HfPo (space group Fm3̄m) | HISS+SOC (remark: doubtful: it includes the strain energy of another functional's geometry) | energy relative to the NiAs-type phase 552.8 meV per atom
RbKCaSnO₄ (space group P2/m), +1.5% isotropic strain within the (001) plane | r²SCAN (remark: without LO-TO splitting) | highest optical phonon frequency at Γ 523 1/cm
CrPt8 (space group I4/mmm) | r²SCAN | logarithmic volume derivative of the magnetic moment 2.05 | modulus of hydrostatic compression 256 GPa
Nb-Au compound NbAu₂ (space group P6/mmm), rhenium replacing gold, with 8.33% rhenium | r2SCAN+D3(BJ)-ATM | average DOS within approximately ±0.4 eV of the Fermi level 0.510 states/eV per atom